DFT results

ZnAl2Se3 (space group P3m1) | HSE06+D3 | cell volume V (6 atoms) 138.5 Å³
Ra2Rh5B4 (space group Fmmm) | DFT-r2SCAN | cell volume V (Z = 4) 685.1 Å³ | volume per atom 15.57 Å³